rhombohedral AsInMg (R-3m, No. 166) by r²SCAN+rVV10 → mean Bader basin volume (Mg) 6.8 Å³, mean Bader basin volume (In) 29.0 Å³, mean Bader basin volume (As) 39.2 Å³
orthorhombic FeGaV2(110) (Ama2, No. 40), t_film = 9.3 Å by BEEF-vdW (remark: doubtful: it includes the strain energy of another functional's geometry) → surface energy 2.43 J/m²
monoclinic FMoO4Tm (P21/c, No. 14) by DFT (r2SCAN) → hole mass (at 20° from [101]) 2.0 m_e, hole mass (along b) 2.6 m_e, hole mass (at 5° from [10−1]) 22 m_e
orthorhombic ordered Cd0.6Zn0.4Te0.2Se0.8 (Imm2, No. 44), holes by r²SCAN+SOC (remark: The undoped crystal's own electrons and holes change the coefficient by 10 μV/K or more up to 10¹⁸ per cm³ at 900 K, and the second set's often at heavier doping and lower temperature too. Those values hang on the gap, and on giving electrons and holes the same relaxation time. r2SCAN usually makes a gap too narrow. HSE06 gives these bands a gap of 1.21 eV) → Seebeck coefficient at 900 K (doping 1e+18 per cm³) 485 μV/K, Seebeck coefficient at 900 K (doping 1e+19 per cm³) 410 μV/K, Seebeck coefficient at 900 K (doping 1e+20 per cm³) 215 μV/K, Seebeck coefficient at 900 K (doping 1e+21 per cm³) 50 μV/K